DFT results

Calculations on CuGaGe2P4 (No. 7) with r2SCAN yield a total magnetic moment per formula unit of 0.00 Bohr magnetons. With r2SCAN+D4, we obtain for Se2Br2 (Aea2) a magnetic moment of 0.00 μB/formula unit. Calculations on FeCo3Mn4 intermetallic (No. 229) with r2SCAN+rVV10 (remark: doubtful; another spin order may be lower) yield a magnetic moment of 15.09 μB/formula unit. Calculations on CuCoOS (No. 8) with BLYP yield a magnetic moment of 0.00 μB per formula unit. With PBEsol, we obtain for Ti5Co4Pt intermetallic (No. 123) (remark: doubtful; other calculations of this phase find no net moment) a total magnetic moment per formula unit of 2.19 μB. With r2SCAN+U, we obtain for copper molybdenum oxide (CuMo2O7) (No. 13) a magnetic moment per formula unit of 0.00 μB. Calculations on HgIn6Bi2 intermetallic (No. 166) with r2SCAN yield a magnetic moment per formula unit of 0.00 μB. Calculations on strontium calcium antimonide (Sr3CaSb2) (No. 72) with r2SCAN+rVV10 yield a total magnetic moment per formula unit of 2.00 μB. With r2SCAN+U, we obtain for Fe4OF7 (No. 8) a total spin moment of 7.00 μB/formula unit. With r2SCAN, we obtain for thallium mercury sulfide (Tl2HgS4) (No. 121) a magnetic moment per formula unit of 0.00 μB. Calculations on cesium rubidium chloride (Cs2RbCl3) (No. 164) with r2SCAN+rVV10 yield a magnetic moment per formula unit of 0.00 μB. With HSEsol, we obtain for francium thallium lutetium chloride (Fr2TlLuCl6) (No. 225) a total spin moment of 0.00 μB/formula unit. Calculations on cesium copper indium chloride (Cs2CuInCl6) (No. 63) with r2SCAN+rVV10 yield a net magnetic moment of 0.00 μB per formula unit. Calculations on iron beryllium boride (FeBeB4) (No. 216) with PBE yield a net magnetic moment of 0.00 μB/formula unit. Calculations on Y3Ga2Al3 intermetallic (No. 63) with r2SCAN yield a magnetic moment of 0.00 μB/formula unit. With r2SCAN, we obtain for Ta2Re intermetallic (No. 139) a magnetic moment of 0.00 μB per formula unit. With r2SCAN+rVV10, we obtain for BaPdIn3 intermetallic (No. 107) a total spin moment of 0.00 μB per formula unit. Calculations on Co3Pt3Ni intermetallic (No. 160) with r2SCAN (remark: another spin order may be lower) yield a magnetic moment of 7.52 μB per formula unit. With r2SCAN, we obtain for Fe2CoNi intermetallic (No. 123) a net magnetic moment of 8.49 μB/formula unit. Calculations on FePb (P6/mmm) with TM (remark: another spin order may be lower) yield a total spin moment per formula unit of 2.30 μB. With r2SCAN+rVV10, we obtain for scandium ruthenium silicide (ScRuSi) (No. 189) a net moment per formula unit of 0.00 μB. With r2SCAN, we obtain for calcium tin oxide (Ca3Sn2O7) (No. 36) a net magnetic moment of 0.00 μB/formula unit. Calculations on arsenious sulfide (As2S3) (No. 161) with r2SCAN+rVV10 yield a net magnetic moment of 0.00 μB per formula unit. Calculations on bismuthinite (Bi2S3) (Pnma) with r2SCAN+D4 yield a total spin moment of 0.00 μB/formula unit. With PBE, we obtain for hafnium manganese phosphide (HfMnP) (No. 62) a total magnetic moment of 1.9 μB per formula unit. Calculations on triclinic bismuth orthotantalate with r2SCAN yield a magnetic moment per formula unit of 0.00 μB. With r2SCAN+U, we obtain for Cd2NiTeO6 (No. 14) a total spin moment of 0.00 μB per formula unit. With r2SCAN+U, we obtain for Na2CaMnCl6 (R-3) (remark: the magnetic order is undecided) a total magnetic moment of 5.0 μB/formula unit. Calculations on YZrCu2 intermetallic (No. 225) with PBEsol+SOC (remark: doubtful) yield a magnetic moment of 0.00 μB/formula unit. With r2SCAN, we obtain for Cu2ZnSnSe2S2 (Fmm2) a net magnetic moment of 0.00 μB per formula unit. Calculations on HfMo2 (Fd-3m) with r2SCAN yield a net moment of 0.00 μB/formula unit. Calculations on fluorite hafnium(IV) oxide with r2SCAN yield a magnetic moment per formula unit of 0.00 μB.